## LaPtAu4 [No. 160]
r2SCAN results
unit cell volume (hexagonal axes): 358.4 Å³
number of atoms in the cell: 18

## W2Mo2Ru3Pt [No. 35]
optB88-vdW results
unit cell volume (Z = 2): 240.9 Å³
volume per atom: 15.06 Å³

## M-SmTaO4
r2SCAN results
unit cell volume: 308.6 Å³
number of atoms in the cell: 24

## Pd2AsTe [No. 187]
r2SCAN results
unit cell volume (Z = 1): 78.60 Å³

## NdMnRh3B [No. 191]
r2SCAN results
unit cell volume: 185.9 Å³
number of atoms in the cell: 12
volume per atom: 15.49 Å³

## C4Cl3CoO4Sn [No. 146]
LDA+U results
unit cell volume (hexagonal axes): 677.9 Å³
number of formula units Z: 3

## Li2TlPS4 [No. 121]
r2SCAN+rVV10 results
unit cell volume: 340.2 Å³
number of atoms in the cell: 16

## tetrahedrite-type Cu12Sb4Se13
r2SCAN results
unit cell volume (Z = 2): 1265 Å³